DFT results

YAlGe (space group No. 63) by PET-OMat-S (machine-learned potential) -> unit cell volume (Z = 4) 245.6 Å³, volume per atom 20.46 Å³
TiW$_{2}$Ga (space group No. 123) by PBEsol -> cell volume 60.97 Å³, number of formula units Z 1, volume per atom 15.24 Å³
Mg2Pt9Ag (space group P4/mmm) by r2SCAN -> volume of the conventional unit cell (12 atoms) 184.0 Å³
Al$_{2}$BiSb (space group No. 122) by r2SCAN -> volume of the unit cell 492.8 Å³, number of formula units Z 4
Ba$_{3}$Al$_{2}$ThO$_{8}$ (space group No. 164) by r2SCAN -> cell volume V 233.5 Å³, number of formula units Z 1
Zr2MoAu (space group Fm-3m) by MACE-MPA-0 (machine-learned potential) -> volume of the conventional unit cell (16 atoms) 302.3 Å³
V$_{3}$In (space group No. 223) by r2SCAN -> unit cell volume 121.0 Å³, number of atoms in the cell 8
PtHg (space group P4/mmm) by r2SCAN -> unit cell volume 35.18 Å³, number of formula units Z 1